Crystal; Space group; System; Theory; Remark; Surface energy per unit area [J m⁻²]
Ti2Co2GeTe; I-42d, #122; (110) slab, spin polarisation off; r2SCAN; -; 1.9
C6H6CdN8O4; C2/c, #15; (001) slab, O (out of CO2N2) termination above CON2 (out of CO2N2), H, CNH, NH, CdC2, NH, CNH, H and CO2N2; r2SCAN+rVV10; -; 0.3
ZnBe2S3; Fdd2; (010) surface; r2SCAN; -; 0.6
NbCoSi; Pnma, #62; (012) slab, spin polarisation off; r2SCAN; -; 2.9
SrTiSb2; R-3m, #166; (11-20) slab, 6.2 Å slab; WC; doubtful: it includes the strain energy of another functional's geometry; 0.8
NaSnP; P63mc, #186; (10-13) slab; r2SCAN+rVV10; may be polar; 0.8
CoPS; P21/c; (001) surface, 13.3 Å film; vdW-DF3-opt1; doubtful: it includes the strain energy of another functional's geometry; 1.3
ordered In0.25Al0.75P0.25As0.75; R3m, #160; (11-20) slab, 8.1 Å slab; r2SCAN+SOC; doubtful: it includes the strain energy of another functional's geometry; 0.8
MAX-phase Ti2GaN; -; (20-21) slab; r2SCAN; -; 1.9
Mo2Zn9Ga3; P-3m1, #164; (11-20) slab; r2SCAN; -; 1.5
Cs2(SH)(SeH); P42/m; (102) surface; r2SCAN+rVV10; -; 0.3
Al5Se8; F-43m, #216; (311) slab; r2SCAN+rVV10; -; 0.4